DFT results

Cu2LaLuO2S2 [P4mm] | r2SCAN+D3(BJ)-ATM | effective mass of electrons: 0.36 m_e
Ca2CoO6Ti [P2_1/c] | r2SCAN+U | effective mass of electrons: 2.80 m_e
RbMgVI6 [C2] | r2SCAN+U+rVV10 | effective mass of electrons: 6.60 m_e
α-cristobalite GeO2 [P41212] | GGA-PBEsol | effective mass of electrons: 0.45 m_e
MgCdSe2 [R3m] | r2SCAN+rVV10 | effective mass of electrons: 0.16 m_e
C14H10ClN3O4 [P-1] | r2SCAN+rVV10 | effective mass of electrons: 26.00 m_e
ZnWO4 [P2/c] | WC | effective mass of electrons: 1.37 m_e
Pb2WF8 [P-1] | r2SCAN+U+rVV10 | effective mass of electrons: 46.00 m_e
Bi2Te3 [R3m], sheet, 3 layers | rVV10 | effective mass of electrons: 0.07 m_e
Ga3Se2S [P3m1], -1.5% biaxial strain in the (0001) plane | rev-vdW-DF2 | effective mass of electrons: 0.16 m_e
C15H15FN2O3 [P-1] | r2SCAN+rVV10 | effective mass of electrons: 6.90 m_e
Mg4Sn2S3Te3 [P3m1] | r²SCAN (remark: doubtful: the gap is so narrow that the bands may be inverted) | effective mass of electrons: 0.27 m_e
K6O7Si2 [P2_1/c] | r²SCAN | effective mass of electrons: 0.50 m_e
C7H6Cl2N2S [P-1] | r2SCAN+rVV10 | effective mass of electrons: 4.30 m_e
Tl3ClBr2 [P-3m1] | DFT-LDA (remark: doubtful) | effective mass of electrons: 0.27 m_e
Mo4Na4O16Zr [I4_1/a] | r²SCAN | effective mass of electrons: 5.50 m_e